Computed values

cubic ZnTe / PBE / unit-cell volume: 236.2 Å³ / number of atoms in the cell: 8
cubic Al₄TeS₃ in Pm-3m / r2SCAN / unit-cell volume: 155.3 Å³ / number of formula units Z: 1
trigonal NbVC in P3m1 / SCAN / unit-cell volume (Z = 1): 37.26 Å³
rhombohedral YSbO₃ in R3m / LDA / unit-cell volume (hexagonal axes, 15 atoms): 252.2 Å³
tetragonal Ca₂ZnBN₃ in I4/mmm / PBE / unit-cell volume: 383.0 Å³ / number of atoms in the cell: 28
trigonal MgCd₂STe₂ in P3m1 / r2SCAN / unit-cell volume: 187.6 Å³ / number of atoms in the cell: 6
orthorhombic ZrBrCl in Pnma / r2SCAN+rVV10 / unit-cell volume: 281.3 Å³ / number of atoms in the cell: 12 / volume per atom: 23.44 Å³
orthorhombic Cu₂FeGeS₄ in Pmn2₁ / r2SCAN / unit-cell volume: 295.5 Å³ / number of atoms in the cell: 16
In3Ga2Al2Sb7 in R3m / r2SCAN / unit-cell volume (hexagonal axes, Z = 3): 1331 Å³ / volume per atom: 31.68 Å³
HfNi4Li in F-43m / HSE06 / unit-cell volume (24 atoms): 299.7 Å³
orthorhombic MgTiSnO₅ in Cmc2₁ / SevenNet-l3i5 (machine-learned potential) / unit-cell volume: 403.8 Å³ / number of atoms in the cell: 32 / volume per atom: 12.62 Å³
NiAs-type CuSn / r2SCAN / unit-cell volume (Z = 2): 74.32 Å³ / volume per atom: 18.58 Å³
cubic PrH₂ / revPBE+D3 / unit-cell volume: 165.7 Å³ / number of formula units Z: 4 / volume per atom: 13.81 Å³
monoclinic Ba₅YO₆ in C2/m / PBEsol / unit-cell volume: 460.7 Å³ / number of formula units Z: 2
rhombohedral SrAg₂Zn in R-3m / LAK / unit-cell volume (hexagonal axes, 12 atoms): 311.9 Å³
cubic AsS₂ in Pa-3 / r2SCAN+D3(BJ) / unit-cell volume: 226.5 Å³ / number of atoms in the cell: 12 / volume per atom: 18.87 Å³